r²SCAN predicts that alpha-quartz GeO2 in P3121 has a specific heat capacity at 300 K of 0.502 J/(g K). r2SCAN+rVV10 predicts that cadmium diarsenide (CdAs2) in No. 98 has a specific heat capacity at 300 K of 0.273 J/(g K). r²SCAN predicts that chalcopyrite CuBSe2 has a specific heat capacity at 300 K of 0.372 J/(g K).